Calculated properties

PBEsol+U predicts that the hafnium zirconium titanium selenide HfZr2TiSe8 (I-42m, #121) has a cell volume V of 561.1 Å³ and a number of formula units Z of 2.
LDA gives Hg1 Mg2 S1 Te3 Zn1 (Pmm2, #25) a cell volume V of 230.6 Å³, a number of atoms in the cell of 8 and a volume per atom of 28.83 Å³.
GGA-PBEsol gives the tantalum niobium tungsten carbide TaNbWC3 (I4mm, #107) a cell volume V of 128.8 Å³ and a number of atoms in the cell of 12.
r²SCAN predicts that Cu1 O6 Sn1 Te1 (C2/c, #15) has a cell volume V of 425.5 Å³ and a number of atoms in the cell of 36.